Crystal & Space group & Theory & Result \\
\hline
C$_{24}$H$_{31}$KN$_{4}$O$_{16}$ & P$\bar{1}$ & r²SCAN+rVV10 shifted to the HSE06 gap & principal refractive index at 589 nm (32° from a) 1.53; refractive index at 589 nm at 41° to the c axis 1.85; real part of the refractive index at 589 nm with the electric field 39° off the b axis 2.05 \\
Na$_{2}$InGaF$_{6}$ & R3 & r²SCAN shifted to the HSE06 gap & refractive index for 589 nm light polarised normal to the c axis 1.62; refractive index for 589 nm light polarised parallel to the c-axis 1.64 \\